Task: estimate the HSEsol result for LaBiAl2O6 (R3, no. 146).
Answer: unit cell volume (hexagonal axes, Z = 3) 319.2 Å³

Task: estimate the EAM (force field) result for FePd2Cu (P4/mmm).
Answer: cell volume V (4 atoms) 53.62 Å³

Q: What does PET-OMAD-S (machine-learned potential) give for InGa2PSb2 (Cm)?
A: The volume of the unit cell (Z = 2) is 325.7 Å³.

Q: What does DFT (PBEsol) give for NiPd3Cu2Sn2 (Pmmm)?
A: The unit cell volume is 232.8 Å³, the number of formula units Z is 2 and the volume per atom is 14.55 Å³.

Task: estimate the r2SCAN meta-GGA result for CsCl-type LaMg.
Answer: cell volume V (Z = 1) 62.95 Å³ and volume per atom 31.47 Å³

Task: estimate the HSE06 hybrid DFT result for HfZr2Nb6Mo3 (Cmmm).
Answer: unit cell volume 440.8 Å³ and number of formula units Z 2

Task: estimate the HSE12s result for YCoZnAl2 (I4mm, no. 107).
Answer: cell volume V (10 atoms) 173.6 Å³

Task: estimate the TPSS result for RbNbO3 (P4mm, no. 99).
Answer: volume of the conventional unit cell (Z = 1) 85.47 Å³ and volume per atom 17.09 Å³

Task: estimate the r2SCAN meta-GGA result for Li4UO5 (I4/m, no. 87).
Answer: cell volume (20 atoms) 198.7 Å³

Task: estimate the BEEF-vdW result for CoCu7 (Fmmm).
Answer: volume of the conventional unit cell 388.8 Å³ and number of atoms in the cell 32

Q: What does MACE-MPA-0+D3(BJ) (machine-learned potential) give for rhombohedral Sb2Se3 (R-3m)?
A: The cell volume V (hexagonal axes, 15 atoms) is 391.7 Å³ and the volume per atom is 26.11 Å³.

Q: What does DFT-LDA give for rutile SnO2 (P42/mnm, no. 136)?
A: The volume of the unit cell is 70.46 Å³, the number of atoms in the cell is 6 and the volume per atom is 11.74 Å³.

Q: What does optB86b-vdW give for SrCu2O2 (I41/amd, no. 141)?
A: The volume of the unit cell is 292.2 Å³ and the number of formula units Z is 4.

Q: What does PET-OMat-S (machine-learned potential) give for Ga4N2PAs (Cm, no. 8)?
A: The volume of the unit cell is 267.8 Å³ and the number of atoms in the cell is 16.

Q: What does r2SCAN meta-GGA give for NaLiMn3S4 (Fmm2)?
A: The volume of the conventional unit cell (Z = 4) is 783.4 Å³.

Q: What does HSE06 hybrid DFT give for SrPdSn2 (Cmcm, no. 63)?
A: The volume of the conventional unit cell (Z = 4) is 418.3 Å³ and the volume per atom is 26.14 Å³.

Task: estimate the DFT (PBEsol) result for MnAu2 (I4/mmm, no. 139).
Answer: volume of the conventional unit cell 96.03 Å³ and number of formula units Z 2

Q: What does DFT (PBEsol) give for SnSi2CGe2 (P3m1, no. 156)?
A: The cell volume V is 115.0 Å³, the number of formula units Z is 1 and the volume per atom is 19.17 Å³.

Q: What does r2SCAN+rVV10 give for C16H18N2 (P-1, no. 2)?
A: The cell volume V is 303.5 Å³, the number of atoms in the cell is 36 and the volume per atom is 8.430 Å³.

Q: What does rev-vdW-DF2 give for CrGe2F6 (P-1, no. 2)?
A: The unit cell volume is 145.1 Å³ and the number of formula units Z is 1.

Q: What does DFT (PBEsol) give for In6AlN6Sb (R3m, no. 160)?
A: The unit cell volume (hexagonal axes, 42 atoms) is 700.6 Å³ and the volume per atom is 16.68 Å³.

Task: estimate the MACE-MPA-0 (machine-learned potential) result for ThGeO4 (I41/amd, no. 141).
Answer: unit cell volume (Z = 4) 351.4 Å³

Q: What does r2SCAN meta-GGA give for NiCo(SeO3)2 (P21/c)?
A: The unit cell volume (20 atoms) is 221.4 Å³.

Q: What does DFT (PBEsol) give for WMoC2 (Pmm2, no. 25)?
A: The unit-cell volume is 40.89 Å³ and the number of formula units Z is 1.